DFT results

We ran r²SCAN on Bi2CdO4 (I41/amd) and found that its hole eff. mass (ab plane) is 13 mₑ and its hole effective mass along the c axis is 10 mₑ.

When CsYO$_{2}$ (R-3m) is calculated with r²SCAN, the E$_{f}$ is -2.94 eV per atom.

When LiZn$_{2}$ScS$_{4}$(01-14) (P-3m1) is calculated with r2SCAN+rVV10, the γ$_{surf}$ is 0.72 J/m2.

We ran HSE on an As-site vacancy in MgZn$_{2}$(AsO$_{4}$)$_{2}$ (P2$_{1}$/c) and found that its charge-state transition level (−2/−1) referenced to the VBM is 2.99 eV, its charge-state transition level (−2/−1) under the CBM is 1.90 eV, its charge-state transition level (−3/−2) referenced to the VBM is 3.92 eV, its charge-state transition level (−3/−2) under the CBM is 0.97 eV, its charge-state transition level (−5/−3) referenced to the VBM is 4.55 eV and its charge-state transition level (−5/−3) under the CBM is 0.34 eV.

We ran r²SCAN on V$_{2}$RuC (R-3m) and found that its mean Bader basin volume V$_{Bader}$ of V is 8.7 Å^3, its mean Bader basin volume V$_{Bader}$ of Ru is 18.0 Å^3 and its mean Bader basin volume V$_{Bader}$ of C is 9.9 Å^3.

When BaRhPO$_{6}$ (P312) is calculated with GGA-PBEsol, the C$_{44}$ is 38.12 GPa, the largest atomic spin magnetic moment is 0.864 μB, the isotropic Poisson ratio (VRH) is 0.327, the isotropic aggregate V$_{P}$ is 5.957 km/s, the transverse sound velocity v$_{t}$ of the polycrystalline aggregate is 3.023 km/s and the Debye temperature from elastic constants is 426.0 K.

We ran r²SCAN on ordered Hf$_{0.5}$Ti$_{0.5}$CoSb (Pm) and found that its occupation n_5s per Sb atom is 1.5, its centre of gravity of the occupied Sb 5s states with respect to the top of the valence band is -9.95 eV, its occupation n_5p per Sb atom is 3.7 and its centre of gravity of the occupied Sb 5p states with respect to the top of the valence band is -3.44 eV.

We ran r2SCAN+rVV10 on Ag$_{3}$Zn (I4/mmm) and found that its N(E) within ~0.2 eV of E$_{F}$ is 0.259 states/eV per atom and its Fermi velocity averaged over the Fermi surface is 14.04 10⁵ m/s.

When Ba$_{2}$InRuO$_{6}$ (P-3m1) is calculated with r²SCAN, the maximum integrated spin magnetization within an atomic sphere is 1.59 μB.

When BSiPN4 (R3) is calculated with HSE06+BSE, the binding energy of the lowest zero-momentum exciton is 1.016 eV, the photon energy of the first optically allowed exciton resonance is 5.096 eV and the index of refraction n at a wavelength of 589 nm accounting for electron-hole attraction is 1.986.

We ran r²SCAN on MgHg$_{2}$S$_{3}$ (Cc) and found that its E$_{onset}$ (α = 10 μm⁻¹) is 2.470 eV, its reflectivity at 589 nm is 22.39 %, its refractive index n (λ = 589 nm) is 2.758, its extinction coefficient at 589 nm is 0.302, its refractive index n (λ = 193 nm) is 2.385 and its extinction coefficient at 193 nm is 1.248.

When ordered In$_{2}$Se$_{0.5}$S$_{0.5}$ (Pm) is calculated with GGA-PBEsol, the theoretical density is 6.332 g/cc, the mean NN distance is 2.803 Å, the average distance from Se to its 6 nearest neighbors is 2.880 Å and the average distance from S to its 6 nearest neighbors is 2.845 Å.